{"compound": "SrGaSiH", "space_group": "P3m1", "method": "PBE", "net magnetic moment [μB/formula unit]": 0.00}
{"compound": "Ce2Ni3Si5", "space_group": "Ibam", "method": "r2SCAN", "magnetic moment per formula unit [μB]": 0.00}
{"compound": "Ru₄Mg₄Y₅", "space_group": "I4/m, #87", "method": "r2SCAN", "total spin moment [μB per formula unit]": 0.00}
{"compound": "Cu₃Nd₃Sb₄", "space_group": "I4̄3d, #220", "method": "r²SCANh", "remark": "4f moments left out", "magnetic moment [μB/formula unit]": 0.00}
{"compound": "Cd3Br2", "space_group": "Fddd", "method": "r²SCAN+D4", "total magnetic moment [μB/formula unit]": 0.00}
{"compound": "Cu₂La₃O₆", "space_group": "I4/mmm, #139", "method": "r2SCAN", "net moment per formula unit [μB]": 0.00}
{"compound": "CrRb₂CsF₆", "space_group": "Fm3̄m, #225", "method": "LDA+U", "remark": "another spin order may be lower", "total spin moment [μB per formula unit]": 3.0}
{"compound": "CoCrAs", "space_group": "P6̄2m, #189", "method": "AM05", "remark": "not the ground state", "magnetic moment [μB/formula unit]": 3.04}
{"compound": "HgKBr₃", "space_group": "C2/c, #15", "method": "r²SCAN+rVV10", "total spin moment [μB per formula unit]": 0.00}
{"compound": "SnMgCu₂Te₄", "space_group": "I4̄2m, #121", "method": "HSE06", "magnetic moment per formula unit [μB]": 0.00}
{"compound": "Al₂CS", "space_group": "P4̄m2, #115", "method": "r2SCAN", "net moment per formula unit [μB]": 0.00}
{"compound": "AlNi₅Mn", "space_group": "P4/mmm, #123", "method": "HSE12", "remark": "not the ground state; doubtful: it relaxed to a cell whose proportions differ from the given one's by over 8%", "net moment [μB/formula unit]": 2.25}